Calculated properties

We ran r²SCAN+U on Fe3O4F2 (C2/m) and found that its ΔE_f is -1.8 eV atom⁻¹.

When Nb2Os3Sn2 (R3m) is calculated with r²SCAN, the minimum optical phonon frequency ω_min at the Γ point (imaginary modes negative) is 101.8 cm^-1.

When Ti6N (P-31m) is calculated with r²SCAN-L, the ΔE_f is -0.6 eV atom⁻¹.

When BaAu2Al3 (C2/m) is calculated with r²SCAN, the worst-axis ρ_0λ is 53.8 ×10⁻¹⁶ Ω m².

When Tl3Br2Cl (Immm) is calculated with HSE06, the calculated lowest direct bandgap is 2.79 eV, the calculated band-gap energy (incl. SOC) is 2.56 eV and the calculated SOC-corrected minimum direct gap is 2.56 eV.

We ran r²SCAN+rVV10 on Rb2Bi2NpS6 (C2/m) and found that its Rb 4p electron count per atom (filled states) is 6.0, its occupied Rb 4p band centre relative to the VBM is -10.81 eV, its Bi 6s electron count per atom (filled states) is 2.0, its occupied Bi 6s band centre relative to the VBM is -9.91 eV, its Bi 6p electron count per atom (filled states) is 2.1 and its Np 6d electron count per atom (filled states) is 2.3.

When TiV7 (R-3m) is calculated with SOGGA, the density of states within about 0.4 eV of the Fermi energy is 1.665 states/eV per atom.

When CaRhPdIn (F-43m) is calculated with r²SCAN, the imaginary part of the dielectric constant due to interband transitions at 3 eV is 8.1 and the imaginary part of the dielectric constant due to interband transitions at 5 eV is 4.2.

We ran PBEsol+U+D3(BJ)-ATM on Li2ZnBr4 (P-42m) and found that its CBM effective mass is 0.33 m_0.

When SrCu9Si2 (I4_1/amd) is calculated with r²SCAN, the average Bader charge of Sr is 1.38 e, the average Bader charge of Cu is -0.14 e and the average Bader charge of Si is -0.04 e.

When Sc2ZnAl3 (R-3m) (biaxially strained by +1.5% in the (0001) plane) is calculated with r²SCAN-L, the density of states within about 0.2 eV of the Fermi energy is 0.712 states/eV per atom, the strain energy per atom is 4.686 meV per atom and the average of the two in-plane principal stresses (tension taken as positive) is 3.141 GPa.

We ran r²SCAN on Sr2ScRhO6 (Fm-3m) and found that its average on-site plus induced spin moment μ_s per Rh is 1.99 μ_B.